{"compound": "+1%-strained GaP with one Cd atom knocked off its site", "method": "PBEsol Born-Oppenheimer dynamics with relativistic knock-on kinematics", "knock-on threshold electron energy [keV]": 273}